Simulation summary

Compound & Symmetry & Functional & Remark & Result \\
\hline
cubic perovskite KMnF3 & Pm-3m & DFT (PBE) & - & cell volume V (5 atoms) 76.90 Å³ \\
PN$_2$Br$_5$ & P1 & r2SCAN+D4 & - & unit-cell volume 253.8 Å³; number of atoms in the cell 8; volume per atom 31.72 Å³ \\
uzonite (As$_4$S$_5$) & - & r2SCAN+D4 & - & unit cell volume 460.3 Å³; number of formula units Z 2; volume per atom 25.57 Å³ \\
GdMn$_8$Fe$_4$ & I4/mmm & PBE+U & - & volume of the conventional unit cell 329.4 Å³; number of atoms in the cell 26; volume per atom 12.67 Å³ \\
Hf$_3$SiO$_8$ & I-42m & MACE-MPA-0 (machine-learned potential) & - & cell volume (24 atoms) 256.9 Å³ \\
Eu$_3$GaO$_6$ & Cmc2$_1$ & DFT (r2SCAN) & - & unit-cell volume (40 atoms) 563.6 Å³ \\
Pt2NiAl3 & R3m & hybrid DFT (HSE06) & - & volume of the unit cell (hexagonal axes, Z = 3) 295.7 Å³ \\
UNi5 & F-43m & MACE-MPA-0 (machine-learned potential) & - & volume of the conventional unit cell 312.3 Å³; number of atoms in the cell 24 \\
Zr4Te3Se5 & Pm & DFT (r2SCAN) & - & conventional cell volume 343.3 Å³; number of formula units Z 1; volume per atom 28.61 Å³ \\
ZnY2GeN4 & I-42m & DFT (PBEsol) & - & volume of the unit cell (16 atoms) 232.5 Å³ \\
Sr$_4$Pd$_5$Zn$_3$ & P-6m2 & revTPSS & - & unit cell volume (12 atoms) 279.4 Å³; volume per atom 23.28 Å³ \\
RuOs & P-6m2 & DFT (r2SCAN) & - & cell volume 27.50 Å³; number of formula units Z 1 \\
NbMo6 & R-3m & r2SCAN+SOC & - & unit cell volume (hexagonal axes) 334.5 Å³; number of formula units Z 3 \\
Tl$_4$HClBr$_2$ & P2/m & r2SCAN-L & - & cell volume V (8 atoms) 255.4 Å³ \\
C$_3$H$_9$In & P4$_2$/n & r2SCAN+D3(BJ) & - & cell volume (Z = 8) 1012 Å³; volume per atom 9.730 Å³ \\
In2AsBi & I-42d & r2SCAN+SOC & - & unit cell volume 531.6 Å³; number of atoms in the cell 16; volume per atom 33.22 Å³ \\
Ba$_6$Au$_3$SbAs$_2$ & Immm & hybrid DFT (HSE06) & - & unit cell volume 791.9 Å³; number of atoms in the cell 24 \\
MgZn$_3$Sn$_2$O$_8$ & Pm & MACE-MPA-0 (machine-learned potential) & - & volume of the conventional unit cell 168.2 Å³; number of atoms in the cell 14 \\
Hf$_2$SnSe$_6$ & R-3 & r2SCAN+D3(BJ) & - & conventional cell volume (hexagonal axes, Z = 3) 696.6 Å³; volume per atom 25.80 Å³ \\
CoPdNi$_2$Si$_8$ & Cm & MACE-MPA-0 (machine-learned potential) & - & unit cell volume (24 atoms) 335.8 Å³; volume per atom 13.99 Å³ \\
PtNi3 & Cmmm & EAM (force field) & - & conventional cell volume (Z = 2) 91.90 Å³ \\
RuCo & Cmmm & DFT (r2SCAN) & doubtful: it relaxed to a cell whose proportions differ from the given one's by over 8% & cell volume (Z = 2) 52.45 Å³ \\
TaV$_2$W$_3$ & Amm2 & DFT (PBEsol) & - & cell volume V (12 atoms) 180.9 Å³ \\
Co$_5$PdNi$_4$ & P3m1 & DFT (PBEsol) & - & volume of the unit cell 109.0 Å³; number of formula units Z 1 \\